Pt5AgSn2 [P4/mmm] by r²SCAN → E_form -0.29 eV atom⁻¹
ordered Mg₀.₅Zn₀.₅O [Pmmn] by MACE-MPA-0 (machine-learned potential) → E_form -2.13 eV atom⁻¹
CdPbBr₆ [R3̄] by optB88-vdW → E_form -0.85 eV atom⁻¹
YAg3Ti4O12 [Im-3] by r²SCAN → E_form -2.50 eV atom⁻¹
Sb2SiS6 [C2/c] by r2SCAN+rVV10 → E_form -0.42 eV atom⁻¹
ordered In₀.₅Ga₀.₅S [R3m] by HSE06 → E_form -0.66 eV atom⁻¹
NbVRh [Imma] by r²SCAN → E_form -0.36 eV atom⁻¹
K₂Pt [Fm3̄m] by r²SCAN → E_form -0.03 eV atom⁻¹
NiCoSi [P4/nmm] by vdW-DF-C09 (remark: doubtful: it includes the strain energy of another functional's geometry) → E_form -0.38 eV atom⁻¹
monoclinic lanthanum dititanate by r²SCAN → E_form -3.64 eV atom⁻¹
Hf₂CuGe₂ [P4/mbm] by r²SCAN → E_form -0.49 eV atom⁻¹
inverse weberite ZnFeF₅·2H₂O by r2SCAN+U → E_form -1.93 eV atom⁻¹
Fe₂Sb₄O(CO₂)₄F₂₄ [C2] by r2SCAN+U+rVV10 → E_form -2.11 eV atom⁻¹
Mg31NiO32 [Pm-3m] by r2SCAN+U → E_form -2.99 eV atom⁻¹
MgHg2Te3 [Cmc21] by r²SCAN → E_form -0.47 eV atom⁻¹
BaInSnH [P3m1] by SevenNet-l3i5 (machine-learned potential) → E_form -0.48 eV atom⁻¹